Q: What does DFT (r2SCAN) give for dimolybdenum nitride (Mo2N) (space group Pbcn, #60)?
A: The shear modulus is 122 GPa, the modulus of elasticity is 324 GPa, the transverse contraction ratio is 0.32, the volumetric mass density is 9.36 g/cm^3, the bulk modulus B is 307 GPa and the A_U is 0.87.
When Mo2N (fcc, Fm-3m) is measured, the Young's modulus is 401 GPa (film, nanoindentation). When Mo2N (phase not stated) is measured, the density is 9.46 g/cm³ and the bulk modulus is 301 GPa.

Q: What does DFT (r2SCAN) give for RbC4N5 (space group P21/c, #14)?
A: The shear modulus is 5.7 GPa, the modulus of elasticity is 15.0 GPa, the transverse contraction ratio is 0.31, the volumetric mass density is 1.96 g/cm^3, the bulk modulus B is 10.4 GPa and the A_U is 3.6.

Task: estimate the DFT (r2SCAN) result for Hf2MnCo (space group P4/mmm, #123).
Answer: shear modulus 80.0 GPa, modulus of elasticity 207 GPa, transverse contraction ratio 0.29, volumetric mass density 12.6 g/cm^3, bulk modulus B 165 GPa and A_U 0.26

Q: What does r2SCAN+D4 give for ScTe3 (space group P21/m, #11)?
A: The shear modulus is 14 GPa and the modulus of elasticity is 36 GPa.

Task: estimate the DFT (r2SCAN) result for lanthanum oxysulfide (La2O2S) (space group P63/mmc, #194).
Answer: shear modulus 48.6 GPa, modulus of elasticity 126 GPa, transverse contraction ratio 0.30, volumetric mass density 5.68 g/cm^3, bulk modulus B 104 GPa and A_U 0.06
When La2O2S (P-3m1) is measured, the density is 5.77 g/cm³.

Task: estimate the DFT (r2SCAN) result for CrSn2 (space group Fddd, #70).
Answer: shear modulus 31.5 GPa, modulus of elasticity 79.7 GPa, transverse contraction ratio 0.26, volumetric mass density 7.43 g/cm^3, bulk modulus B 55.7 GPa and A_U 0.27

Task: estimate the r2SCAN+rVV10 result for Cu2ZnSiTe2Se2 (space group P1).
Answer: shear modulus 30 GPa and modulus of elasticity 77.7 GPa

Q: What does DFT (r2SCAN) give for GdCo2B2 (space group I4/mmm, #139)?
A: The shear modulus is 109 GPa, the modulus of elasticity is 264 GPa, the transverse contraction ratio is 0.21, the volumetric mass density is 8.21 g/cm^3, the bulk modulus B is 147 GPa and the A_U is 0.38.

Task: estimate the r2SCAN+rVV10 result for InNbMoO7 (space group P21/m, #11).
Answer: shear modulus 44 GPa and modulus of elasticity 113 GPa

Q: What does DFT (r2SCAN) give for Nb5W4 (space group I4/mmm, #139)?
A: The shear modulus is 68.9 GPa, the modulus of elasticity is 188 GPa, the transverse contraction ratio is 0.36, the volumetric mass density is 13.1 g/cm^3, the bulk modulus B is 229 GPa and the A_U is 0.50.

Task: estimate the DFT (r2SCAN) result for Ni2RuRh (space group I-4m2, #119).
Answer: shear modulus 134 GPa, modulus of elasticity 345 GPa, transverse contraction ratio 0.29, volumetric mass density 11.1 g/cm^3, bulk modulus B 273 GPa and A_U 0.79

Task: estimate the DFT (r2SCAN) result for V3Ru2Ga2 (space group R-3m).
Answer: shear modulus 103 GPa, modulus of elasticity 263 GPa, transverse contraction ratio 0.27, volumetric mass density 8.66 g/cm^3, bulk modulus B 195 GPa and A_U 0.47